First-principles data

1. trigonal NbMnCl₆ (P-31c): r²SCAN+U+rVV10 barrier to sliding 1.38 meV/Å²
2. rhombohedral Ge₂S₃ (R-3): optB86b-vdW barrier to sliding 1.20 meV/Å²
3. trigonal ZrSr₂N₂ (P-3m1): r²SCAN+rVV10 barrier to sliding 0.09 meV/Å², barrier to sliding, at the harder gap if there are two 0.09 meV/Å²
4. rhombohedral InRb (R-3m): r²SCAN+rVV10 barrier to sliding 0.15 meV/Å², barrier to sliding, at the harder gap if there are two 0.15 meV/Å²
5. ScTeSe2 (Cmcm): r²SCAN+D4 barrier to sliding 2.70 meV/Å², barrier to sliding, at the harder gap if there are two 2.70 meV/Å²
6. rhombohedral Ga₂GeTe₄ (R-3m): r²SCAN+rVV10 barrier to sliding 2.12 meV/Å², barrier to sliding, at the harder gap if there are two 2.12 meV/Å²
7. monoclinic TiSeI (P2₁/m): r²SCAN+rVV10 barrier to sliding 6.20 meV/Å², barrier to sliding, at the harder gap if there are two 6.20 meV/Å²